DFT results

| Compound | experimental value | Theory | Result |
|---|---|---|---|
| HgxMg1−xSe (x = 0.25)/ZnxCd1−xS (x = 0.0625) heterostructure, pseudomorphic on InP(001) | - | HSE06 with spin–orbit coupling | conduction band lineup (Zn0.0625Cd0.9375S measured from Hg0.25Mg0.75Se) -0.280 eV; valence band lineup (Hg0.25Mg0.75Se measured from Zn0.0625Cd0.9375S) 0.219 eV; theoretical bandgap of Hg0.25Mg0.75Se 2.165 eV; theoretical bandgap of Zn0.0625Cd0.9375S 2.104 eV |
| In0.1875Ga0.8125As0.75P0.25/GaAs heterostructure, pseudomorphic on GaAs(001) | - | HSE06 with spin–orbit coupling | conduction band lineup (GaAs measured from In0.1875Ga0.8125As0.75P0.25) 0.052 eV; valence band lineup (In0.1875Ga0.8125As0.75P0.25 measured from GaAs) -0.062 eV; theoretical bandgap of In0.1875Ga0.8125As0.75P0.25 1.314 eV; theoretical bandgap of GaAs 1.304 eV |
| ZnSe/Hg0.25Zn0.4375Cd0.3125S heterostructure, pseudomorphic on GaAs(001) | - | HSE06 with spin–orbit coupling | conduction band lineup (Hg0.25Zn0.4375Cd0.3125S measured from ZnSe) -0.814 eV; valence band lineup (ZnSe measured from Hg0.25Zn0.4375Cd0.3125S) 0.463 eV; theoretical bandgap of ZnSe 2.32 eV; theoretical bandgap of Hg0.25Zn0.4375Cd0.3125S 1.97 eV |
| GaAs1−xPx (x = 0.125)/GaAs heterostructure, pseudomorphic on GaAs0.875P0.125(001) | - | HSE06 with spin–orbit coupling | conduction band lineup (GaAs measured from GaAs0.875P0.125) -0.060 eV; valence band lineup (GaAs0.875P0.125 measured from GaAs) -0.070 eV; theoretical bandgap of GaAs0.875P0.125 1.466 eV; theoretical bandgap of GaAs 1.335 eV |
| GaSb/AlSb on GaSb(001) | the interface of GaSb with AlSb: conduction band offset = 0.49 eV (AlSb's edge is the higher), valence band offset = 0.42 eV (in size, AlSb grown on GaSb) | HSE06 with spin–orbit coupling | conduction band lineup (AlSb measured from GaSb) 0.417 eV; valence band lineup (GaSb measured from AlSb) 0.450 eV; theoretical bandgap of GaSb 0.589 eV; theoretical bandgap of AlSb 1.46 eV |